Computed values

## BiYO$_{3}$ (space group R$\bar{3}$), evaluated at temperature T = 300 K
r²SCAN results
lattice contribution to the thermal conductivity along a within one grain of size 100 nm: 2.5 W m-1 K-1
phonon thermal conductivity in the b direction inside one 100 nm grain: 2.5 W m-1 K-1
intragrain lattice thermal conductivity along c for a grain size of 100 nm: 2.2 W m-1 K-1